MgCdO<sub>2</sub> [R-3m, No. 166] | r2SCAN (remark: without LO-TO splitting) | highest optical phonon frequency at Γ: 517 1/cm
Sr<sub>2</sub>GeSe<sub>2</sub>S<sub>2</sub> [Ama2, No. 40], (010)-oriented surface, outermost layer S, subsurface 2 Se, Ge, Sr, S and 2 Sr | r2SCAN+rVV10 | perpendicular relaxation of the outermost sulfur atoms away from the slab's central plane: 0.06 Å
Bi<sub>2</sub>TeO<sub>6</sub> [P2<sub>1</sub>/c, No. 14], point defect Sn<sub>Bi</sub>, in equilibrium with the phases into which the crystal would decompose | r2SCAN with HSE06 band edges | E<sub>form</sub> at the VBM (q = +1): -0.03 eV | E<sub>form</sub> at the VBM (q = 0): 2.59 eV | E<sub>form</sub> at the VBM (q = -1): 5.00 eV
K4CaPu3O12 [Im-3m] | r2SCAN+U | energy separation between the spin-up and spin-down valence band maxima: 0.89 eV | conduction band edge splitting ΔE<sub>c</sub> between spin channels: 1.02 eV
Zn<sub>2</sub>Al [Immm, No. 71] | HSE06 | calculated electronic band gap: 0.0 eV
Y<sub>2</sub>Ru<sub>2</sub>Sn [C2/c, No. 15] | r2SCAN | average atomic basin volume of yttrium from Bader analysis: 16.1 Å3 | average atomic basin volume of ruthenium from Bader analysis: 25.1 Å3 | average atomic basin volume of tin from Bader analysis: 25.5 Å3
UNbB<sub>4</sub> [P6/mmm, No. 191] | r2SCAN | plasma frequency: 3.56 eV | rms band velocity at the Fermi level: 3.68 ×10⁵ m/s | interconnect figure of merit ρλ: 16.6 ×10⁻¹⁶ Ω m² | smallest intraband plasma frequency: 2.52 eV | maximum plasma frequency: 3.98 eV | ρλ along the most favorable axis: 13.2 ×10⁻¹⁶ Ω m²
Dy<sub>3</sub>Zn<sub>11</sub> [Immm, No. 71] | r2SCAN | rigidity modulus: 44.0 GPa | Young's modulus (Y): 113 GPa | ν: 0.28 | crystal density: 8.28 g cm⁻³ | bulk modulus B: 86.3 GPa | universal anisotropy index (5G_V/G<sub>R</sub> + K<sub>V</sub>/K<sub>R</sub> − 6): 1.1
Ti<sub>2</sub>Ge [P-62m, No. 189] | r2SCAN | net magnetic moment μ: 0.0 μ_B/atom
SbP<sub>2</sub>O<sub>6</sub> [Cmcm, No. 63] | HSE06 | calculated electronic band gap: 0.0 eV
BeCdSi<sub>2</sub>P<sub>4</sub> [I-4, No. 82], point defect V<sub>P</sub> | r2SCAN with HSE06 band edges | number of singly occupied orbitals in the +1 charge state: 0.00 | number of singly occupied orbitals in the 0 charge state: 1 | number of singly occupied orbitals in the -1 charge state: 0.00
Ca<sub>2</sub>MgBi<sub>2</sub> [Cmc2<sub>1</sub>, No. 36] | HSE06 with spin–orbit coupling | Seebeck coefficient at zero doping and T = 900 K: -21 μV K⁻¹